DFT results

With r²SCAN, we obtain for Co1 Fe2 Ru1 Sb8 in P2/m a N(E_F) including spin-orbit coupling of 0.13 per eV per atom. Calculations on Ba2 Cu1 Pd4 Sb3 in P-4m2 with r²SCAN yield a N(E_F) including spin-orbit coupling of 0.49 per eV per atom. Calculations on Bi1 O6 Sc1 Ta1 in P42nm with r²SCAN yield a N(E_F) including spin-orbit coupling of 0.19 per eV per atom. Calculations on Al1 La2 Pt4 Si3 in P-4m2 with r²SCAN yield a N(E_F) including spin-orbit coupling of 0.49 per eV per atom and a cohesive energy with SOC of 5.78 eV atom⁻¹. Calculations on Mg1 Pt1 Rh1 Ti1 in F-43m with r²SCAN yield a N(E_F) including spin-orbit coupling of 0.77 per eV per atom and a cohesive energy with SOC of 5.04 eV atom⁻¹. With r²SCAN+rVV10, we obtain for Fe1 Sb2 Y6 in P-62m a N(E_F) including spin-orbit coupling of 0.64 per eV per atom. Calculations on Hf3Ti2Cu3 in Immm with r²SCAN yield a N(E_F) including spin-orbit coupling of 0.95 per eV per atom and a cohesive energy with SOC of 4.94 eV atom⁻¹. Calculations on Nb5 Ru6 Ta1 in Immm with r²SCAN yield a N(E_F) including spin-orbit coupling of 0.63 per eV per atom and a cohesive energy with SOC of 6.66 eV atom⁻¹. Calculations on Se4 Te2 V1 W2 in P3m1 with r²SCAN+rVV10 yield a N(E_F) including spin-orbit coupling of 0.06 per eV per atom. Calculations on Al28 Ta1 in I-43m with r²SCAN yield a N(E_F) including spin-orbit coupling of 0.45 per eV per atom and a cohesive energy with SOC of 3.68 eV atom⁻¹. With r²SCAN, we obtain for Bi1 Mg1 Ni1 in P4/nmm a N(E_F) including spin-orbit coupling of 0.48 per eV per atom. Calculations on Ir1 Mg17 Zn11 in Cm with r²SCAN yield a N(E_F) including spin-orbit coupling of 0.28 per eV per atom and a cohesive energy with SOC of 1.90 eV atom⁻¹.